Simulation summary

compound	symmetry	theory	result
MgZr8Al2Pb3SnN4	Pm	r²SCAN, harmonic	upper-to-lower edge frequency ratio of the lowest phonon band gap (r2SCAN, 1 if no gap) 1.22; ZPVE (r²SCAN) 41.5 meV atom⁻¹; vib. entropy (298 K, r2SCAN) 568 J/(mol K)
CeNiPH2	P63/mmc	r²SCAN	hull distance 0.0 meV atom⁻¹; E<sub>coh</sub> per atom 4.21 eV atom⁻¹; Fermi-level density of states 0.42 per eV per atom; bare Sommerfeld coefficient 4.95 mJ/(mol K²); density ρ 6.57 g cm⁻³